Calculated properties

| compound | symmetry | case | method | remark | result |
|---|---|---|---|---|---|
| Au3Mn2 | I4/mmm | - | LDA (VWN) | not the ground state | net magnetization 1.58 μB/atom |
| La2CoPdN | P4/mmm | - | r²SCAN | - | stiffness coefficient c11 167 GPa; stiffness coefficient c12 66.3 GPa; stiffness coefficient c13 51.1 GPa; stiffness coefficient c33 251 GPa; stiffness coefficient c44 21.8 GPa; stiffness coefficient c66 42.8 GPa |
| Ta9VO25 | I-4 | iron-on-tantalum substitution, at (x, y, z) = (0.12, 0.68, 1.0), Wyckoff 8g | r2SCAN with HSE06 band edges | further charges may be stable | spectral width of the emission at room temperature (e⁻ capture, initial q = -1) 0.80 eV |
| Sr3Nb2O7 | I4/mmm | - | r2SCAN+rVV10 | - | crystal density 5.59 g cm⁻³; energy above the lowest-energy combination of other phases 8 meV per atom; cohesion energy 6.41 eV atom⁻¹; D(EF) 0.21 per eV per atom |
| In2GaAlP4 | P3m1 | 8 GPa | GFN1-xTB (tight binding) | - | average volume per atom 21.9 Å^3/atom |
| Cu3Sn | P6_3/mmc | under biaxial strain of -1.5% in the (11-20) plane | GGA-PBEsol | - | density of states within about 0.2 eV of the Fermi energy 0.280 states/eV per atom; mean in-plane stress (negative in compression) -2.442 GPa |
| Cs2Sn2Cl5I | Amm2 | under biaxial strain of -1% in the (001) plane | GGA-PBEsol | - | average volume per atom 35.2 Å^3/atom |
| Zr2NI2 | P-3m1 | - | rev-vdW-DF2 | - | average volume per atom 22.3 Å^3/atom |
| Na5PaS5 | C2/m | - | r²SCAN | - | Na-projected ⟨ωph⟩ 160 cm-1; Pa-projected ⟨ωph⟩ 113 cm-1; S-projected ⟨ωph⟩ 205 cm-1 |
| Ta2Co2GeSi | I-42d | - | r²SCAN | - | net magnetization 0.00 μB/atom |
| Hf3Au2Al4 | C2/m | - | r²SCAN | - | stiffness coefficient c44 87.9 GPa; stiffness coefficient c55 55.8 GPa; stiffness coefficient c66 78.3 GPa; stiffness coefficient c15 -13.7 GPa; stiffness coefficient c25 2.4 GPa; stiffness coefficient c35 -21.7 GPa |
| cubic perovskite BaMoO3 | Pm-3m | - | SG4 | - | density of states within about 0.2 eV of the Fermi energy 0.365 states/eV per atom |